First-principles data

We ran PBEsol+D3(BJ) on Al4Te4BrClI2 in P1, triclinic (remark: doubtful: it includes the strain energy of another functional's geometry) and found that its formation energy is -0.8 eV per atom.

We ran r2SCAN+rVV10 on Ca4HfAs4 in P212121 and found that its formation energy is -1.3 eV per atom.

We ran r2SCAN+rVV10 on Hg9O2F14 in P-3, trigonal and found that its formation energy is -1.5 eV per atom.

When RuFeLaSi2 in I-4m2, tetragonal is calculated with r²SCAN, the formation energy is -0.7 eV per atom.

When AlMnSbS in R3m, rhombohedral is calculated with r²SCAN (remark: not the ground state), the formation energy is -0.6 eV per atom.

When CuAuZnGeS4 in I-4 is calculated with r²SCAN, the formation energy is -0.4 eV per atom.

We ran r²SCAN on Rb3AsF7 in P4/mbm, tetragonal and found that its formation energy is -2.6 eV per atom.

When Ag3Fe2NiIr in Cm, monoclinic is calculated with r²SCAN, the formation energy is 0.3 eV per atom.

When Ag2TeBr6 in R-3, rhombohedral (R-3 order with 33% unlike pairs) is calculated with SevenNet-l3i5 (machine-learned potential) (remark: doubtful: it includes the strain energy of another functional's geometry), the formation energy is -0.3 eV per atom.

We ran r²SCAN on DyAl3 in Pm-3m and found that its formation energy is -0.5 eV per atom.

We ran r²SCAN on AlInMg3 in Pnma, orthorhombic and found that its formation energy is -0.1 eV per atom.

When Ta3MoFe2 in P4/mmm is calculated with r²SCAN, the formation energy is -0.1 eV per atom.